Computed values

KNdSiS4 (P2_1), temperature: 600 K by r2SCAN+rVV10 -> lattice thermal conductivity κ_L 0.59 W/m-K, lattice contribution to thermal conductivity in the isotopically pure limit 0.60 W/m-K, κ_lat (grain size 100 nm) 0.54 W/m-K, phononic thermal diffusivity 0.37 mm²/s, ρc_v 1.60 MJ/(m³ K), anharmonic phonon line width in % of frequency (heat-capacity-weighted average) 6.7
Nb2SnC MAX phase (P63/mmc), (0001) surface, ending in Sn over Nb by DFT-r2SCAN -> workfunction 5.0 eV
Mn2Pt5Cu (I4/mmm) by DFT-r2SCAN -> magnitude of the Mn spin magnetic moment with spin-orbit coupling 4.01 μB, total spin magnetic moment with spin-orbit coupling 8.46 μB per formula unit
bixbyite In2O3 (Ia-3), chlorine replacing oxygen by r2SCAN with HSE06 band edges (remark: further charges may be stable) -> donor ionization energy (0/+1) 0.03 eV
BaMg2Ge2 (P4/nmm) by DFT-r2SCAN -> unscreened free-electron (Drude) plasma energy 4.37 eV, minimum unscreened ħω_p over polarizations 0.68 eV, position of the lowest plasmon resonance 11.78 eV, solar-weighted absorptance of an optically thick sample 50 %, fraction of daylight transmitted by a 10-nm-thick film 32 %, hyperbolic bandwidth 1.12 eV
YPd9Ga2 (P4/mmm) by DFT-r2SCAN -> Pd–Ga nearest-neighbor distance 2.71 Å, distance between nearest palladium atoms 2.71 Å, Y–Pd nearest-neighbor distance 2.84 Å
Sr3Ga4O9 (P-1), lithium replacing strontium, 2i position, fractional coordinates 0.06, 0.05, 0.19 by DD-RSH-CAM -> (0/+1) defect level above the top of the valence band 1.87 eV, donor ionization energy (0/+1) 4.88 eV, acceptor ionization energy (-1/0) 3.02 eV, (-1/0) defect level below the bottom of the conduction band 3.73 eV
Na2PaBr6 (P-31c) by r2SCAN+rVV10 -> net magnetic moment μ 0.1 μ_B/atom